DFT results

r2SCAN+rVV10 predicts that cubic antiperovskite Na3OCl(110)/tetragonal CuInSe2(101) has a separation work of 0.801 J/m^2, a d_min (film–substrate) of 2.03 angstrom and an interface dipole Δ of -2.58 eV.
r²SCAN predicts that monoclinic Cu2ZrSeS2 in C2/m has an elastic stiffness constant C44 of 13.8 GPa, an elastic stiffness constant C55 of 35.0 GPa, an elastic stiffness constant C66 of 21.0 GPa, an elastic stiffness constant C15 of 15.3 GPa, an elastic stiffness constant C25 of 13.1 GPa and an elastic stiffness constant C35 of 15.0 GPa.
HSE06 gives a rock-salt BaO(100) slab (BaO-terminated, with BaO beneath, from the bulk band edges) a surface IP of 3.69 eV. When BaO (Fm-3m) is measured, the surface ionisation energy is 5 eV (photoemission threshold).
HSE06 gives a W-for-Ta substitution in monoclinic SrLaMgTaO6 in Pc an E(0/+1) - E_VBM of 3.88 eV, an E_CBM - E(0/+1) of 1.92 eV, an E(-1/0) - E_VBM of 4.41 eV, an E_CBM - E(-1/0) of 1.39 eV, an E(-2/-1) - E_VBM of 4.97 eV and an E_CBM - E(-2/-1) of 0.83 eV.
r²SCAN predicts that monoclinic La2Fe2Ga2C in C2/m has a calculated VBM–CBM gap of 0.00 eV.
r²SCAN gives NiCu in P-6m2 a magnetic transition temperature (MFA) of 202 K and a magnon band width of 408 meV.
PBEsol predicts that tetragonal SrPd2P2 in I4/mmm has a density of electronic states g(E) within roughly 0.2 eV on either side of the Fermi level of 0.365 states/eV per atom, a direction-averaged Drude plasma frequency of 4.979 eV, a Drude ħω_p (ab-plane component) of 4.438 eV, a Drude plasma frequency for light polarized along c of 5.915 eV, a product of resistivity and electron mean free path, averaged over directions of 13.28 10⁻¹⁶ Ω m² and a bulk resistivity × MFP, basal plane of 15.97 10⁻¹⁶ Ω m².
r2SCAN+rVV10 predicts that orthorhombic SiS2 has an upper limit of the phonon spectrum of 637 1/cm, an average phonon frequency ⟨ω⟩ of 304 1/cm, a Debye temperature from the mean phonon frequency of 583 K, a widest phononic band gap of 27 1/cm, a ZPVE of 56.5 meV per atom and a specific heat c_v at 298 K of 0.655 kJ/(kg K).
r2SCAN+rVV10 predicts that Tl3HCl4 in Pmn21 has a distance to the convex hull of 44 meV per atom, an E_coh per atom of 2.86 eV atom⁻¹, a theoretical density of 5.81 g/cm^3 and a formation enthalpy with spin-orbit coupling of -0.965 eV atom⁻¹.
r²SCAN predicts that monoclinic Pd5Ag2Bi2 in C2/m has a g(E_F) of 0.56 per eV per atom.
r²SCAN gives the Ge(110)–CaBi2 interface an interfacial energy of 0.25 J/m^2.
PET-OMat-S (machine-learned potential) predicts that hexagonal NaAlSbH in P6_3mc has a minimum optical phonon frequency ω_min at the Γ point (imaginary modes negative) of 40.25 1/cm.
HSE06 gives hexagonal Rb5CuAs2 in P6_3/mmc a calculated VBM–CBM gap of 0.69 eV.
HSE06 predicts that tetragonal In2AsP in I-42d has a calculated smallest direct band-gap energy E_g,dir of 0.91 eV and a calculated E_gap with SO coupling of 0.85 eV.
r2SCAN+rVV10 shifted to the HSE06 gap predicts that orthorhombic La4AsP2N in Cmcm has a long-wavelength refractive index of 3.45, a high-frequency dielectric constant of 11.9, a RI at 589 nm of 3.55, a Δn (long-wavelength limit) of 0.341, a birefringence (λ = 589 nm) of 0.533 and a direct absorption onset at α = 1 μm⁻¹ of 0.58 eV.
r²SCAN gives tetragonal Y2Rh3PdGa4 in P-4m2 a spectral width of the hyperbolic regime of 0.00 eV and a ⟨ε_2^inter⟩ (800–2500 nm) of 43.
r2SCAN+rVV10 shifted to the HSE06 gap gives orthorhombic Ba2CdP2 in Cmc2_1 a long-wavelength refractive index of 2.94, a high-frequency dielectric constant of 8.65, a RI at 589 nm of 3.55, a Δn (long-wavelength limit) of 0.023, a birefringence (λ = 589 nm) of 0.118 and a direct absorption onset at α = 1 μm⁻¹ of 1.63 eV.
r²SCAN gives tetragonal YNiIr2B in P4/mmm (remark: metallic, and in good metals electrons carry most of the heat) a Pugh's ratio B/G of 2.38, a longitudinal sound velocity of 5.05 km s⁻¹, a shear wave velocity of 2.62 km s⁻¹, a Debye sound velocity v_D of 2.94 km s⁻¹, a Debye temperature of 361 K and a κ_ph,min of 0.98 W m⁻¹ K⁻¹.
r2SCAN+rVV10 gives C54 RuAl2(001)/tetragonal Sr4P2O(101) a separation work of 1.33 J/m^2, a d_min (film–substrate) of 2.56 angstrom and an interface dipole Δ of 2.90 eV.
r2SCAN+rVV10 gives Gd3AsS2 in P-3m1 a cell volume per atom of 22.8 Å3/atom.
r²SCAN predicts that orthorhombic Ca2BN2H in Pnma has an electron Fröhlich coupling constant of 2.71, an electron polaron binding energy E_p of 196 meV, an electron effective mass including polaronic renormalisation of 2.4 m0, a Fröhlich α (holes) of 2.64, a hole polaron binding energy of 191 meV and a hole effective mass including the polaron correction of 2.2 m0.
DD-RSH-CAM predicts that an O vacancy defect in monoclinic Na2Ga2GeO6 in C2/m (site 8j at 0.22 0.16 0.69) (remark: further charges may be stable) has an E(+1/+2) - E_VBM of 4.60 eV, an E_CBM - E(+1/+2) of 2.57 eV, an E(0/+1) - E_VBM of 4.80 eV and an E_CBM - E(0/+1) of 2.37 eV.
r²SCAN gives orthorhombic Nb3Ni3Rh2 in Pmmm an imaginary dielectric function ε_2 (interband only) at 0.5 eV of 53, an imaginary dielectric function ε_2 (interband only) at 0.75 eV of 52, an imaginary dielectric function ε_2 (interband only) at 1 eV of 52, an imaginary dielectric function ε_2 (interband only) at 1.25 eV of 61, an imaginary dielectric function ε_2 (interband only) at 1.5 eV of 51 and an imaginary dielectric function ε_2 (interband only) at 2 eV of 36.
r2SCAN+rVV10 gives tetragonal TeO2(100)/tetragonal SrO2(001) a separation work of 0.39 J/m^2, a d_min (film–substrate) of 2.54 angstrom and an interface dipole Δ of -0.07 eV.
r2SCAN+U gives trigonal RbCaPuCl6 in P-31c a distance to the convex hull of 19 meV per atom and a theoretical density of 3.09 g/cm^3.
r²SCAN gives rhombohedral Si3GeO8 in R-3 (remark: doubtful: two programs disagree under PBEsol) an average lattice thermal conductivity at 300 K of 15.64 W m⁻¹ K⁻¹, a lattice thermal conductivity in the c direction at 300 K of 18.30 W m⁻¹ K⁻¹ and an average lattice thermal conductivity of the isotopically pure crystal at 300 K of 15.97 W m⁻¹ K⁻¹.
r²SCAN predicts that wurtzite BP in P6_3mc has a DOS effective mass m_d* of the conduction band of 0.56 m0, an effective density of states in the conduction band at 300 K of 1.1e+19 per cm³, a m_h* of 0.42 m0, a m_dh* of 0.67 m0, an effective valence band density of states (300 K) of 1.4e+19 per cm³ and an energy offset between the first and second valence bands of 0.00 eV.
r2SCAN+rVV10 with HSE06 band edges predicts that Pnma PtSi(011) on P3121 BaZnO2(0001), fit 2 (remark: this method failed a lab check: a barrier's change between two metals on one substrate) has a φ_Bn of 0.815 eV and a φ_Bp of 3.17 eV.
r²SCAN gives Fe6Ga2Al in P-3m1 a theoretical density of 7.47 g/cm^3, an energy relative to competing phases of 86 meV per atom, an E_coh per atom of 4.21 eV atom⁻¹ and a DOS at E_F of 0.97 per eV per atom.
r2SCAN+rVV10 gives GaCrS3 in P3c1 a theoretical density of 3.64 g/cm^3, an energy relative to competing phases of 30 meV per atom and an E_coh per atom of 4.12 eV atom⁻¹.
r²SCAN gives tetragonal Sr2MgAg4Ge3 in P-4m2 a minimum silver–germanium bond distance d_min of 2.57 angstrom, a minimum magnesium–silver bond distance d_min of 2.71 angstrom and a minimum strontium–germanium bond distance d_min of 3.35 angstrom.
r²SCAN predicts that orthorhombic KW2O5(AsO4) in P2_12_12_1 has an average net Bader charge per K atom of 0.91 e, an average net Bader charge per W atom of 3.15 e, an average net Bader charge per As atom of 2.88 e and an average net Bader charge per O atom of -1.12 e.